Within r2SCAN+U, CeSiBO5 (space group P3_1) is found to have a mean Bader charge (Ce) of 2.28 e, a mean Bader charge (Si) of 3.31 e, a mean Bader charge (B) of 2.44 e and a mean Bader charge (O) of -1.61 e.

Within r²SCAN, BaCaAu2Ga2 (space group P-3m1) is found to have a mean Bader charge (Ba) of 1.31 e, a mean Bader charge (Ca) of 1.40 e, a mean Bader charge (Au) of -1.30 e and a mean Bader charge (Ga) of -0.06 e.

Within r2SCAN+rVV10, C8H8O (space group P2_1/c) is found to have a mean Bader charge (C) of 0.08 e, a mean Bader charge (H) of 0.07 e and a mean Bader charge (O) of -1.21 e.

Within r²SCAN, BaMg2Ga6 (space group Immm) is found to have a mean Bader charge (Ba) of 1.25 e, a mean Bader charge (Mg) of 1.56 e and a mean Bader charge (Ga) of -0.73 e.

Rb2NpPu2Se6 (space group C2/m) was studied in r2SCAN+rVV10, where its mean Bader charge (Rb) equals 0.81 e, its mean Bader charge (Np) equals 1.90 e, its mean Bader charge (Pu) equals 1.75 e and its mean Bader charge (Se) equals -1.17 e.

Within r²SCAN, D023 TiAl3 (space group I4/mmm) is found to have a mean Bader charge (Ti) of 0.89 e and a mean Bader charge (Al) of -0.30 e.

Within r²SCAN, Cs2SiH5F (space group I4mm) is found to have a mean Bader charge (Cs) of 0.85 e, a mean Bader charge (Si) of 2.90 e, a mean Bader charge (H) of -0.74 e and a mean Bader charge (F) of -0.91 e.

Mn3TiP6Te2O24 (space group R3) was studied in r2SCAN+U, where its mean Bader charge (Mn) equals 1.62 e, its mean Bader charge (Ti) equals 2.51 e, its mean Bader charge (P) equals 3.87 e, its mean Bader charge (Te) equals 2.51 e and its mean Bader charge (O) equals -1.48 e.